Calculated properties

Calculations on As₄S₂TeSeCl₄ in Cm with r²SCAN+D3(BJ) yield a volume of the conventional unit cell of 587.5 Å³ and a number of atoms in the cell of 24.

Calculations on L12 Zn₃Ti with RPBE yield a volume of the conventional unit cell (Z = 1) of 62.23 Å³ and a volume per atom of 15.56 Å³.